compound & symmetry & method & result \\
\hline
Re$_{2}$LaSi$_{2}$ & Imma, no. 74 & r2SCAN meta-GGA & mean La Bader volume 21.1 Å³; mean Re Bader volume 16.9 Å³; mean Si Bader volume 18.9 Å³ \\
alpha-AlTi$_{3}$C$_{2}$ & - & r2SCAN meta-GGA & mean Ti Bader volume 9.2 Å³; mean Al Bader volume 22.6 Å³; mean C Bader volume 12.8 Å³ \\
SnHPO$_{3}$ & Cc, no. 9 & r2SCAN+rVV10 & mean Sn Bader volume 24.5 Å³; mean H Bader volume 10.6 Å³; mean P Bader volume 3.6 Å³; mean O Bader volume 15.0 Å³ \\
GaInCa & P6$_{3}$mc, no. 186 & r2SCAN meta-GGA & mean Ca Bader volume 14.7 Å³; mean In Bader volume 30.3 Å³; mean Ga Bader volume 26.9 Å³ \\